DFT results

Within r²SCAN, double perovskite In₂MnNiO₆ is found to have a cell volume V (20 atoms) of 206.8 Å³. Within r²SCAN, Ir2MoAl (P4/mmm) is found to have a unit cell volume of 56.36 Å³ and a number of atoms in the cell of 4. Within HSE06, Ba3 Mn2 S6 (I4/mmm) is found to have a unit cell volume (Z = 2) of 567.4 Å³ and a volume per atom of 25.79 Å³. Within optB86b-vdW, NaLiBe2Bi2 (P-3m1) is found to have a unit cell volume (6 atoms) of 127.1 Å³.